First-principles data

crystal; space group; functional; result
RuCuZn2 intermetallic; P4/mmm, #123; PET-OMAD-S (machine-learned potential); "elastic constant C44 120.7 GPa; Poisson's ratio (Hill) 0.304; longitudinal wave velocity of the polycrystalline aggregate 5.282 km/s; isotropic aggregate VS 2.804 km/s; elastic-constant Debye temperature TD 399.9 K"
Rh3Ga intermetallic; Pm-3m, #221; DFT-HSE06; "elastic constant C44 111.3 GPa; Poisson's ratio (Hill) 0.371"